DFT results

| Compound | Symmetry | Case | Functional | Remark | Result |
|---|---|---|---|---|---|
| SnAg₂Sc | Pmmn | - | r2SCAN | - | calculated band gap with spin-orbit coupling 0.00 eV |
| CaK₄Br₆ | R3̄c | - | r²SCAN+rVV10 | - | electron density of states mass 0.38 m_e; effective density of conduction states at 300 K 5.9e+18 per cm³; distance to the next conduction band 0.96 eV; hole mass 7.4 m_e; hole density of states mass 15 m_e; effective density of valence states at 300 K 1.4e+21 per cm³ |
| Pt₃RhMg₂Si₄ | P4̄m2 | - | r2SCAN | - | permittivity at 633 nm (ε1) -5.2; permittivity at 633 nm (ε2) 20 |
| CuPdZrHf | Amm2 | - | r2SCAN | - | states at the Fermi level 0.70 per eV per atom |
| ordered CuI₀.₇₅Cl₀.₂₅ | P4̄3m | biaxially strained by -1% in the (001) plane | r2SCAN | - | volume 25 Å³ per atom |
| IrScRa₂O₆ | Fm3̄m | - | r2SCAN | - | wavelength (dip in reflectance) 430 nm; reflectance (dip in reflectance) 10 % |
| NiCu₃Rb₂F₁₂ | C2 | - | r²SCAN+U | - | volume 14 Å³ per atom |
| Zr3Cu4Ga4 | Immm | - | r2SCAN | - | product of λ and the phonons' mean square energy in r2SCAN, with any correction for spin-orbit coupling 75 meV²; logarithmic mean energy of the phonons that couple in r2SCAN, with any correction for spin-orbit coupling 12.6 meV |
| NiAs-type ScTe | - | - | r²SCAN+rVV10 | without LO-TO splitting | highest zone-center phonon 219 cm⁻¹ |
| Mn₃MgSeSTe₂ | Cm | - | MACE-MPA-0 (machine-learned potential) | - | volume 29 Å³ per atom |
| Pd₆CrMg | P4/mmm | - | r2SCAN | - | log moment slope with log volume 0.58; hydrostatic bulk modulus 155 GPa |
| GdSe₂S | Cmcm | - | HSE06 | - | calculated band gap 0.0 eV |
| C₁₄H₁₄B₂N₂NiO₈S₄ | P1̄ | - | r²SCAN+rVV10 | - | quadrupole coupling size (Ni) 61.2 MHz; highest NQR line (Ni) 30.6 MHz; field gradient Vzz (B) 2.95 ×10²¹ V/m²; field gradient's asymmetry (B) 0.28; quadrupole coupling size (B) 2.90 MHz; highest NQR line (B) 1.47 MHz |
| SnBaBr₆ | C2/m | - | HSE06 | - | calculated least direct gap 1.80 eV; calculated band gap with spin-orbit coupling 1.81 eV; calculated least direct gap with spin-orbit coupling 1.81 eV |
| MnMgC₂O₆ | R3̄ | copper on the manganese site, 1 out of 4 | PBEsol+SOC | doubtful: the moment doesn't fit the electron count, so bands are partly filled on this k-mesh | net spin moment of the cell 14.66 μB; largest spin moment on one atom 4.415 μB; largest orbital moment on one atom, in size 0.004 μB |
| Co₃TaSc₂ | Cmmm | - | r2SCAN | - | magnetic moment 0.4 μB per atom |
| Na2BaS2 | P-3m1 | - | HSE06 | - | calculated least direct gap 4.00 eV; density 3.04 g/cm³; energy above competing phases 5 meV/atom |
| Ce4PaO10 | I4/mmm | - | HSE06 | - | sizes of the largest moments within atomic spheres (Ce) 0.48 μB |
| LaAuPb | P63/mmc | - | HSE06 | - | calculated band gap 0.0 eV |
| Pt₆IrRh | C2/m | - | r2SCAN | - | states at the Fermi level 1.31 per eV per atom |
| F-43m GaSb(100) on Cmcm SnSe(010) | - | - | r²SCAN+rVV10 with HSE06 band edges | - | valence offset (film less substrate) 0.62 eV; conduction offset (film less substrate) 0.74 eV |
| ordered Ba₀.₅Ca₀.₅Zn₂ | Immm | - | r2SCAN | - | mean Bader charge (Ba) 1.13 e; mean Bader charge (Ca) 1.40 e; mean Bader charge (Zn) -0.63 e |
| (101)-oriented Sc₈Rb₃S₁₂ surface | C2/m | - | r2SCAN | - | surface energy 0.4 J/m² |
| Ga₂Th | I4₁/amd | - | r2SCAN | - | field gradient Vzz (Th) -1.71 ×10²¹ V/m²; field gradient's asymmetry (Th) 0.00; quadrupole coupling size (Th) 128 MHz; highest NQR line (Th) 38.5 MHz; field gradient Vzz (Ga) -2.25 ×10²¹ V/m²; field gradient's asymmetry (Ga) 0.19 |